Computed values

Compound	Symmetry	System	Theory	Result
CdAg2SiS4	I-42m	valence-band holes	HSE06 + spin-orbit coupling	maximum PF/τ at 300 K 9.6 ×10¹⁰ W/(m K² s); maximum PF/τ at 600 K 23 ×10¹⁰ W/(m K² s); maximum PF/τ at 900 K 36 ×10¹⁰ W/(m K² s)
Co4CaSb12	Im-3	-	r2SCAN	enthalpy of formation -0.2 eV/atom